WMoSe₄ (space group Pmmn) | r2SCAN+D3(BJ)-ATM | cell volume: 249.6 Å³ | number of formula units Z: 2